crystal, symmetry, case, method, remark, result
monoclinic C1 K2 N2, #12, evaluated at temperature T = 300 K, DFT (r2SCAN), -, cubic forces at classical thermal displacements percent of harmonic 20
tetragonal ordered Ba0.75Sr0.25F2, #139, "(1 0 2) surface plane, Ba3SrF8-terminated, with Ba3SrF8 beneath, from the bulk band edges", DFT (r2SCAN), -, surface ionization energy 7.16 eV
Tl2HfSi3O9, P63/m, -, DFT (r2SCAN), -, field gradient Vzz (Si) 3.13 ×10²¹ V/m²; field gradient's asymmetry (Si) 0.84
orthorhombic Rh2 Sn1 Sr6, #71, -, DFT (r2SCAN), -, "electrons per atom (filled shells, Rh 4d) 8.9; band centre from the Fermi level (filled shells, Rh 4d) -1.71 eV; electrons per atom (filled shells, Sn 5s) 1.8; band centre from the Fermi level (filled shells, Sn 5s) -6.86 eV; electrons per atom (filled shells, Sn 5p) 4.2; band centre from the Fermi level (filled shells, Sn 5p) -1.37 eV"
monoclinic Ge1 Pb1 Pt4 Sn2 Zr4, #8, -, DFT-PBEsol, doubtful, mean electronic relative permittivity 17.79; long-wavelength refractive index (mean over directions) 4.218
orthorhombic Ir7 Ni7 Se2 Ta4, #71, -, r2SCAN+rVV10, the magnetic order is undecided, net magnetic moment 0.07 μB per atom
cubic Co4 Hf1 Mg1, #216, (1 1 0) surface plane, DFT (r2SCAN), -, work function 4.11 eV
V2CS, R-3m, -, DFT (r2SCAN), -, nearest neighbours (V–C) 2.06 Å; nearest neighbours (V–S) 2.51 Å